First-principles data

cubic PbTiO3 [Pm-3m] by DFT (PBEsol) -> cell volume (5 atoms) 60.39 Å³